Simulation summary

beryllium silicate in I-42d, temperature: 300 by r2SCAN meta-GGA → max. principal κ_L (300 K, BTE, r2SCAN) 85.63 W m-1 K-1, directionally averaged lattice thermal conductivity κ_l at 300 K for a monoisotopic composition (Peierls–Boltzmann equation, r2SCAN) 86.29 W m-1 K-1, four-phonon (4ph) share of scattering among the phonons responsible for heat transport at 300 K from the Peierls–Boltzmann equation in r2SCAN 2.0 %, thermal-conductivity-weighted median phonon mean free path at 300 K from r2SCAN BTE calculations 124.4 nm, phononic thermal conductivity κ_ph parallel to the crystallographic a axis at 300 K from the BTE at the r2SCAN level 85.63 W m-1 K-1, r2SCAN lattice thermal conductivity κ_L in the b direction at 300 K from the phonon Boltzmann equation 85.63 W m-1 K-1
SnGeTe2 in P63mc by r2SCAN+rVV10 → max. principal κ_L (300 K, BTE, r2SCAN) 4.41 W m-1 K-1
Cs2PbGe in P-42c, temperature: 300 by r2SCAN meta-GGA → max. principal κ_L (300 K, BTE, r2SCAN) 0.17 W m-1 K-1, directionally averaged lattice thermal conductivity κ_l at 300 K for a monoisotopic composition (Peierls–Boltzmann equation, r2SCAN) 0.17 W m-1 K-1, four-phonon (4ph) share of scattering among the phonons responsible for heat transport at 300 K from the Peierls–Boltzmann equation in r2SCAN 9.2 %, thermal-conductivity-weighted median phonon mean free path at 300 K from r2SCAN BTE calculations 19.3 nm, phononic thermal conductivity κ_ph parallel to the crystallographic a axis at 300 K from the BTE at the r2SCAN level 0.17 W m-1 K-1, r2SCAN lattice thermal conductivity κ_L in the b direction at 300 K from the phonon Boltzmann equation 0.17 W m-1 K-1
YMoN2 in P-1, temperature: 300 by r2SCAN meta-GGA → max. principal κ_L (300 K, BTE, r2SCAN) 19.27 W m-1 K-1, directionally averaged lattice thermal conductivity κ_l at 300 K for a monoisotopic composition (Peierls–Boltzmann equation, r2SCAN) 17.13 W m-1 K-1, four-phonon (4ph) share of scattering among the phonons responsible for heat transport at 300 K from the Peierls–Boltzmann equation in r2SCAN 2.5 %, thermal-conductivity-weighted median phonon mean free path at 300 K from r2SCAN BTE calculations 71.7 nm, phononic thermal conductivity κ_ph parallel to the crystallographic a axis at 300 K from the BTE at the r2SCAN level 19.26 W m-1 K-1, r2SCAN lattice thermal conductivity κ_L in the b direction at 300 K from the phonon Boltzmann equation 14.19 W m-1 K-1
CuGaSeS in I212121 by r2SCAN meta-GGA → max. principal κ_L (300 K, BTE, r2SCAN) 7.27 W m-1 K-1
aluminum antimonate in Cmmm, temperature: 300 by r2SCAN meta-GGA → max. principal κ_L (300 K, BTE, r2SCAN) 58.40 W m-1 K-1, directionally averaged lattice thermal conductivity κ_l at 300 K for a monoisotopic composition (Peierls–Boltzmann equation, r2SCAN) 44.40 W m-1 K-1, four-phonon (4ph) share of scattering among the phonons responsible for heat transport at 300 K from the Peierls–Boltzmann equation in r2SCAN 2.5 %, thermal-conductivity-weighted median phonon mean free path at 300 K from r2SCAN BTE calculations 72.5 nm, phononic thermal conductivity κ_ph parallel to the crystallographic a axis at 300 K from the BTE at the r2SCAN level 27.71 W m-1 K-1, r2SCAN lattice thermal conductivity κ_L in the b direction at 300 K from the phonon Boltzmann equation 45.66 W m-1 K-1